1. Hf2ZrTiO8 (C222): PBE0 (remark: doubtful: it includes the strain energy of another functional's geometry) energy of mixing from HfTiO4 and HfZrO4 in the I-4m2 structure 5.115 meV/atom